Calculated properties

BaHf2GeS6 in Pmc2_1 was studied in r2SCAN, where its unit cell volume equals 485.8 Å³, its number of atoms in the cell equals 20 and its volume per atom equals 24.29 Å³.
SrMgAgBi in F-43m was studied in vdW-DF3-opt1, where its cell volume (Z = 4) equals 423.2 Å³.
Within PBE+D3(BJ), ZrTiSn2S8 in P2/m is found to have a cell volume of 256.4 Å³ and a number of formula units Z of 1.
Co3Sn2S2 in R-3m was studied in r2SCAN, where its unit cell volume (hexagonal axes) equals 324.0 Å³, its number of atoms in the cell equals 21 and its volume per atom equals 15.43 Å³.
orthorhombic MnNiGe in Pnma was studied in r2SCAN+rVV10, where its conventional cell volume equals 155.9 Å³, its number of atoms in the cell equals 12 and its volume per atom equals 12.99 Å³.
Within LDA, Hg2Zn2S3Se in P3m1 is found to have a conventional cell volume of 361.3 Å³ and a number of formula units Z of 2.
Zr5TaAl3C3 in Cm was studied in PBEsol, where its unit cell volume equals 393.1 Å³ and its number of atoms in the cell equals 24.
Within LDA, PdTe2 in P-3m1 is found to have a cell volume V (Z = 1) of 69.63 Å³.